Computed values

r2SCAN+D4 gives ThTe2I2 in C2/m, monoclinic an energy required to release solid I of 0.72 eV/atom.